Simulation summary

crystal; space group; case; theory; remark; result
LaOsSi3; I4mm; -3% biaxial strain in the (001) plane, other dimensions held; PBEsol; without LO-TO splitting; highest-frequency Γ mode without LO–TO splitting 433 cm⁻¹
Al3AsP2; Immm, no. 71; -; PBEsol; -; formation enthalpy -0.3 eV/atom
Al3Er2Si2; C2/m, no. 12; -; r²SCAN; -; "Im ε_inter at ħω = 0.5 eV 35; Im ε_inter at ħω = 0.75 eV 33; Im ε_inter at ħω = 1 eV 32; Im ε_inter at ħω = 1.25 eV 30; Im ε_inter at ħω = 1.5 eV 30; Im ε_inter at ħω = 2 eV 29"
C6H18MgN4O12S2; P-1; -; r2SCAN+rVV10; -; computed band gap E_g 5.2 eV